{"compound": "YSc5Sb6", "space_group": "C2/m", "method": "r²SCAN+rVV10", "mean net atomic charge of Y from Bader analysis [e]": 1.70, "mean net atomic charge of Sc from Bader analysis [e]": 1.59, "mean net atomic charge of Sb from Bader analysis [e]": -1.60}
{"compound": "francium mercury fluoride Fr2HgF6", "space_group": "Fm-3m", "method": "r²SCAN", "mean net atomic charge of Fr from Bader analysis [e]": 0.96, "mean net atomic charge of Hg from Bader analysis [e]": 1.76, "mean net atomic charge of F from Bader analysis [e]": -0.61}